| Compound | Space group | Method | Result |
|---|---|---|---|
| CaPdGa | Pnma | r2SCAN | volume of the conventional unit cell (Z = 4) 241.0 Å³ |
| PtB (platinum monoboride) | P-3m1 | PET-OMAD-S (machine-learned potential) | volume of the conventional unit cell 46.04 Å³; number of atoms in the cell 4 |